First-principles data

Formula & Space group & Case & Functional & Remark & Result \\
\hline
AgAl$_3$As$_2$Te$_2$ & #115 & silver vacancy defect, in the growth that favours it most & r²SCAN+rVV10 with HSE06 band edges & - & energy of formation for net charge 0 with the electron chemical potential at the VBM 0.18 eV; energy of formation for net charge -1 with the electron chemical potential at the VBM 0.28 eV \\
BaRh(PO$_4$)$_2$ & #12 & at 300 K & r²SCAN & - & 50% thermal conductivity accumulation frequency 83 1/cm; 90% thermal conductivity accumulation frequency 359 1/cm \\
spinel GeCu$_2$O$_4$ & #141 & niobium substituting for copper, 1 in 8 & vdW-DF2 & doubtful: it includes the strain energy of another functional's geometry & energy of substitution -6.35 eV \\
CaZnAsI & #166 & - & r²SCAN+rVV10 & - & energy separation ΔE to the next valence band 0.00 eV \\
Y$_5$Mg$_4$Al$_4$ & #87 & - & r²SCAN & - & elastic constant C$_{11}$ 67.8 GPa; elastic constant C$_{12}$ 54.9 GPa; elastic constant C$_{13}$ 43.4 GPa; elastic constant C$_{33}$ 87.1 GPa; elastic constant C$_{44}$ 51.8 GPa; elastic constant C$_{66}$ 45.7 GPa \\
YScZn2 & P4/mmm & - & PET-MAD-S 1.6 (machine-learned potential) & - & lowest optical phonon frequency at Γ (imaginary shown as negative) 107.0 1/cm \\
Sr2Au3Al & Pmm2 & - & r²SCAN & - & shear modulus 18.5 GPa; Young's modulus of elasticity 50.0 GPa; Poisson's ratio (μ) 0.35; theoretical density 8.59 g/cm³; modulus of hydrostatic compression 49.8 GPa; universal anisotropy factor A$_U$ 0.60 \\
P213 RhSi(111) on I41/amd HfSiO4(100) & - & - & r²SCAN+rVV10 with HSE06 band edges & this method failed a lab check: a barrier's change between two metals on one substrate & n-type barrier height 2.71 eV; p-type barrier height 4.58 eV \\